Within r2SCAN meta-GGA, monoclinic K3GdF6 [P21/c, monoclinic] is found to have an energy above hull (E_hull) of 33 meV atom⁻¹, a cohesive energy (E_coh) of 4.71 eV/atom and a mass density of 3.42 g/cm3.

monoclinic C8H10K2N2Zn [C2/c, monoclinic] was studied in r2SCAN+rVV10, where its me* along b equals 2.8 m₀, its electron mass 10° off the c-axis equals 6.8 m₀ and its electron effective mass m* along a direction tilted 10° from the reciprocal axis a* equals 10 m₀.